Task: estimate the DFT (r2SCAN) result for melt-quenched amorphous Si0.55Al0.37Ti0.08O1.815 (remark: a learned potential made the glass).
Answer: formation energy -2.989 eV atom⁻¹

Task: estimate the r2SCAN+D3 result for melt-quenched amorphous Ge0.22Si0.16As0.11Se0.077S0.434 (remark: a learned potential made the glass).
Answer: formation energy -0.321 eV atom⁻¹

Task: estimate the r2SCAN+rVV10 result for amorphous Sb31Se69 (remark: a learned potential made the glass).
Answer: formation energy -0.116 eV atom⁻¹